DFT results

When the β-Ga2O3(100)–Ni2Ga3 interface is calculated with r2SCAN meta-GGA, the interfacial energy γ is 1.70 J/m2. When changchengite (BiIrS) is calculated with r2SCAN meta-GGA, the elastic shear modulus is 81.9 GPa, the modulus of elasticity in tension is 205 GPa, the Poisson ratio is 0.25, the theoretical density is 12.2 g/cm^3, the K is 137 GPa and the universal elastic anisotropy index is 0.16. In the lab, it shows a density of 12.41 g/cm³ (pyrite type, 298 K, ordered, X-ray density). We ran HSE06 hybrid DFT on K2Zn2(SO4)3 langbeinite and found that its computed E_gap is 6.85 eV. We ran r2SCAN meta-GGA on CaAl2P2 in P6_3/mmc and found that its theoretical density is 2.429 g/cm^3, its mean nearest-neighbour distance is 2.525 angstrom, its cell length a is 3.831 angstrom, its length of lattice vector c is 16.78 angstrom and its mean Ca-site bond distance (CN = 6) is 2.920 angstrom. When hole-type charge carriers in AuI (aurous iodide) in P4_2/ncm is calculated with HSE06+SOC, the max. power factor/τ (Seebeck magnitude ≥ 100 μV/K, T = 300 K) is 3.0 ×10¹⁰ W/(m K² s) and the max. power factor/τ (Seebeck magnitude ≥ 100 μV/K, T = 600 K) is 8.3 ×10¹⁰ W/(m K² s). When HfMoSi2C4 in P3m1 is calculated with r2SCAN meta-GGA, the formation enthalpy is -0.02 eV atom⁻¹. We ran r2SCAN meta-GGA on Ga2SbP in I-42d (remark: without LO-TO splitting) and found that its top zone-centre optical mode is 355 cm-1. When GeB2O5 in P1 is calculated with r2SCAN+rVV10, the Ge-site Vzz is -5.80 ×10²¹ V/m², the asymmetry parameter of the electric field gradient at Ge is 0.88, the size of the Ge NMR quadrupolar coupling CQ is 27.5 MHz and the maximum germanium nuclear quadrupole resonance (NQR) frequency is 4.28 MHz. We ran vdW-DF-cx on HoCoO3 (holmium orthocobaltite) in Pnma and found that its formation enthalpy is -2.49 eV atom⁻¹. When helvine (Be3Mn4Si3O12S) is calculated with HSE06 hybrid DFT (remark: not the ground state), the formation enthalpy is -2.56 eV atom⁻¹. We ran r2SCAN+rVV10 on NaLa6OsI12 in R-3 (at 300 K) and found that its median phonon MFP for thermal transport is 30 nm, its v_median of heat-carrying phonons is 1.3 km/s and its κ-weighted median phonon relaxation time is 20 ps. We ran r2SCAN meta-GGA on Ni5Zn2Sb in I4/mmm and found that its theoretical density is 9.38 g/cm^3, its signed distance to the hull of all other phases (positive above) is 27 meV per atom, its cohesive energy per atom is 3.76 eV atom⁻¹ and its N(EF) is 0.52 per eV per atom. When CaYAu4 in Amm2 is calculated with r2SCAN meta-GGA, the ε2 at 0.5 eV excluding the intraband (Drude) term is 53, the ε2 at 0.75 eV excluding the intraband (Drude) term is 30, the ε2 at 1 eV excluding the intraband (Drude) term is 21, the ε2 at 1.25 eV excluding the intraband (Drude) term is 28, the ε2 at 1.5 eV excluding the intraband (Drude) term is 19 and the ε2 at 2 eV excluding the intraband (Drude) term is 17. When MgZrRhAl in F-43m is calculated with r2SCAN meta-GGA (remark: signs depend on the cell's orientation), the electro-optic tensor element r41 is 0.24 pm/V. When hole-type charge carriers in SiO2 (silicon(IV) oxide) in R-3 is calculated with r2SCAN+SOC (remark: The holes are so heavy that they may hop rather than move in bands, which the calculation assumes), the 600 K Seebeck coefficient when doped to 1e+18 carriers per cubic centimeter is 796 μV K⁻¹, the 600 K Seebeck coefficient when doped to 1e+19 carriers per cubic centimeter is 598 μV K⁻¹, the 600 K Seebeck coefficient when doped to 1e+20 carriers per cubic centimeter is 399 μV K⁻¹ and the 600 K Seebeck coefficient when doped to 1e+21 carriers per cubic centimeter is 198 μV K⁻¹. When I-42d AgGaS2(110) on F-43m GaP(110) is calculated with r2SCAN+rVV10 with dielectric-dependent hybrid r2SCAN band edges (remark: this method missed its lab check), the valence band offset ΔEv (positive if lower in GaP) is -0.48 eV and the conduction band offset ΔEc (positive if lower in GaP) is -0.13 eV. We ran r2SCAN shifted to the HSE06 gap on PbGa2S4 in Fddd and found that its photon energy hν at the 1 per micron onset of direct absorption is 3.40 eV, its computed blueshift of the absorption onset from the bandgap is 0.17 eV, its photon energy hν at the 10 per micron onset of direct absorption is 3.72 eV, its absorption coefficient at 589 nm from direct transitions is 0.00 per μm and its η_max of an ideal 0.5 μm thick solar cell (direct transitions only) is 1.6 %. When Sb on the Ge site (SbGe) in Be2Ge2As3P in C2 is calculated with HSE06 hybrid DFT, the (1+/0) thermodynamic transition level above the valence band edge is 1.29 eV and the (1+/0) thermodynamic transition level below the conduction band edge is 0.04 eV. We ran r2SCAN+rVV10 on a-(Ta2O5)0.351(BaO)0.257(TiO2)0.23(WO3)0.162 (remark: a learned potential made the glass; this method failed its lab check; its conductivities tend to be low) and found that its harmonic (Allen-Feldman) thermal conductivity at 600 K is 0.677 W/mK. When Ba6Y2PtRu3O18 in P3m1 is calculated with r2SCAN meta-GGA, the energy above hull (E_hull) is 3 meV per atom, the cohesive energy per atom is 5.67 eV atom⁻¹, the theoretical density is 6.74 g/cm^3 and the formation energy E_f calculated with spin–orbit coupling (SOC) is -2.467 eV atom⁻¹. We ran HSE06+SOC on LaZnSn in P63/mmc and found that its intrinsic conductivity normalised by the relaxation time τ at 300 K is 70 ×10¹⁸ per Ω m s, its intrinsic conductivity normalised by the relaxation time τ at 600 K is 70 ×10¹⁸ per Ω m s and its intrinsic conductivity normalised by the relaxation time τ at 900 K is 71 ×10¹⁸ per Ω m s. When Ta3Mo in P4/mmm is calculated with HSE06 hybrid DFT, the computed E_gap is 0.00 eV. We ran r2SCAN meta-GGA on Fe6Ge5 in C2/m (at 600 K) (remark: metallic, and in good metals electrons carry most of the heat; the lattice part leaves out scattering by electrons, so may be too high) and found that its a-axis κph within one 100 nm crystallite is 1.8 W/mK, its lattice thermal conductivity along the b axis within a single 100 nm grain is 1.6 W/mK and its single-grain lattice thermal conductivity κl (c axis, 100 nm grain) is 1.3 W/mK. When Bi3OTe3 in P63/m is calculated with r2SCAN+rVV10, the ε2 at 3 eV excluding the intraband (Drude) term is 23 and the ε2 at 5 eV excluding the intraband (Drude) term is 2.7.